| compound | case | theory | remark | result |
|---|---|---|---|---|
| amorphous SiO2 | interstitial Ag, mean over sites, Fermi level at the valence band's top, against fcc Ag | r2SCAN | the same calculation in HSE06 failed its lab check; a learned potential made the glass | formation energy (charge +1) -1.33 eV; formation energy (charge 0) 2.75 eV; formation energy (charge -1) 8.07 eV |
| Ge$_{0.3333}$O$_{0.6667}$ glass | chlorine substituting for oxygen (Cl$_\text{O}$), site mean, ε$_{F}$ = ε$_{VBM}$, chemical potentials taken from the total energies of the Cl$_{2}$ and O$_{2}$ molecules | r2SCAN | the same calculation in HSE06 failed its lab check; a learned potential made the glass | formation energy (charge +1) -0.14 eV; formation energy (charge 0) 2.86 eV; formation energy (charge -1) 5.67 eV |
| Sr$_{0.2}$Ti$_{0.2}$O$_{0.6}$ glass | hydrogen at an interstitial site (H$_\text{i}$), avg. over sites, E$_{F}$ = 0 at the VBM, H$_{2}$ molecule reference | r2SCAN | the same calculation in HSE06 failed its lab check; a learned potential made the glass | formation energy (charge +1) -2.57 eV; formation energy (charge 0) 0.63 eV; formation energy (charge -1) 3.49 eV |
| amorphous TiO2 | Cl on O's site, mean over sites, Fermi level at the valence band's top, against Cl2 molecules and O2 molecules | HSE06 | this method failed its lab check; a learned potential made the glass | formation energy (charge +1) -0.78 eV; formation energy (charge 0) 2.81 eV |
| Hf$_{0.1667}$Si$_{0.1667}$O$_{0.6667}$ glass | nitrogen substituting for oxygen (N$_\text{O}$), site mean, ε$_{F}$ = ε$_{VBM}$, chemical potentials taken from the total energies of the N$_{2}$ and O$_{2}$ molecules | r2SCAN | the same calculation in HSE06 failed its lab check; a learned potential made the glass | formation energy (charge +1) 4.50 eV; formation energy (charge 0) 5.27 eV; formation energy (charge -1) 6.79 eV |
| Al$_{0.5}$N$_{0.5}$ glass | scandium substituting for aluminum (Sc$_\text{Al}$), site-averaged, E$_{F}$ at VBM, referenced to hcp Sc and fcc Al | r2SCAN | the same calculation in HSE06 failed its lab check in oxides; a learned potential made the glass | formation energy (charge +1) -0.09 eV; formation energy (charge 0) -0.10 eV; formation energy (charge -1) 2.70 eV |
| Al$_{0.4}$O$_{0.6}$ glass | calcium substituting for aluminum (Ca$_\text{Al}$), site-averaged, E$_{F}$ at VBM, μ from fcc Ca and fcc Al | r2SCAN | the same calculation in HSE06 failed its lab check; a learned potential made the glass | formation energy (charge 0) 3.34 eV; formation energy (charge -1) 3.86 eV |
| Si$_{0.3636}$N$_{0.1818}$O$_{0.4545}$ glass | hydrogen substituting for nitrogen (H$_\text{N}$), site mean, ε$_{F}$ = ε$_{VBM}$, chemical potentials taken from the total energies of the H$_{2}$ and N$_{2}$ molecules | HSE06 | this method failed its lab check in oxides; a learned potential made the glass; HSE06 spreads holes too much in silica; a lower structure may be missing; the carrier often lies away from the defect | formation energy (charge -1) 7.72 eV |